Calculated properties

DFT (LDA) run on calcium magnesium platinum oxide (CaMgPt₆O₈) (No. 200) finished: conventional cell volume (Z = 1) = 184.5 Å³
DFT (r2SCAN) run on Sc₄SbGaN₂ (No. 187) finished: conventional cell volume = 130.4 Å³, number of formula units Z = 1
r2SCAN+rVV10 run on YGeS (No. 129) finished: conventional cell volume = 124.3 Å³, number of atoms in the cell = 6
r2SCAN+U run on ZnAu2O4 (I41/amd) finished: conventional cell volume = 396.5 Å³, number of formula units Z = 4, volume per atom = 14.16 Å³
PBEsol+SOC run on scandium rhodium antimonide (ScRh₅Sb) (No. 123) finished: conventional cell volume = 112.2 Å³, number of formula units Z = 1
DFT (r2SCAN) run on LaSi₂P₂N₇ (No. 31) finished: conventional cell volume (Z = 2) = 276.7 Å³
r2SCAN+D4 run on SbPO₄ (No. 11) finished: conventional cell volume = 163.0 Å³, number of formula units Z = 2
PET-OMat-S (machine-learned potential) run on intermetallic VPtAl (No. 216) finished: conventional cell volume (12 atoms) = 203.3 Å³
DFT (PBEsol) run on Sn₇Ge₆PbSi₂ (No. 6) finished: conventional cell volume = 454.5 Å³, number of atoms in the cell = 16
r2SCANh run on Na2CuTiO4 (P-1) finished: conventional cell volume = 168.5 Å³, number of atoms in the cell = 16, volume per atom = 10.53 Å³
DFT (r2SCAN) run on intermetallic SrPt₃ (No. 166) finished: conventional cell volume (hexagonal axes) = 694.1 Å³, number of atoms in the cell = 36
DFT (r2SCAN) run on cesium molybdenum oxide (Cs₂Mo₃O₁₀) (No. 15) finished: conventional cell volume (Z = 4) = 1172 Å³